SrAg2Se2 (space group P-3m1) by MACE-MPA-0 (machine-learned potential) (remark: without LO-TO splitting) → maximum zone-center phonon frequency (no LO-TO splitting) 152 cm^-1
NbCo2B4 (space group Immm) by PBEsol (remark: without LO-TO splitting) → maximum zone-center phonon frequency (no LO-TO splitting) 820 cm^-1
In4AlSb5 (space group Imm2) by PET-MAD-S 1.6 (machine-learned potential) (remark: without LO-TO splitting) → maximum zone-center phonon frequency (no LO-TO splitting) 300 cm^-1
Cd2SnSiN4 (space group I-4), at the lattice parameters of Zn2SnSiN4 by PBEsol (remark: without LO-TO splitting) → maximum zone-center phonon frequency (no LO-TO splitting) 947 cm^-1
B2 PdAl, +2.4% biaxial strain parallel to (001), zero out-of-plane strain by PBEsol (remark: without LO-TO splitting) → maximum zone-center phonon frequency (no LO-TO splitting) 209 cm^-1
NaGeP (space group P6_3mc) by PBEsol (remark: without LO-TO splitting) → maximum zone-center phonon frequency (no LO-TO splitting) 370 cm^-1
MnInCr2O6 (space group P1) by r2SCAN+U (remark: without LO-TO splitting) → maximum zone-center phonon frequency (no LO-TO splitting) 666 cm^-1
SrNiAuCd (space group R3m), +4.5% biaxial strain parallel to (11-20), zero out-of-plane strain by PBEsol (remark: without LO-TO splitting) → maximum zone-center phonon frequency (no LO-TO splitting) 181 cm^-1